Calculated properties

compound, space group, case, method, cubic forces at classical thermal displacements percent of harmonic, four phonon percent of heat carrying phonons scattering, tunnelling percent of conductivity
SrNi2TeO6, R3, 300 K, r2SCAN+U, 15, 6, 5
orthorhombic Gd2TiO5, -, 600 K, DFT-r2SCAN, 20, 7, 20
Co2(AsO4)Cl, P21/m, 600 K, r2SCAN+U, 24, 20, 22
GaAsSeS3, P1, at 600 K, r2SCAN+rVV10, 24, 21, 5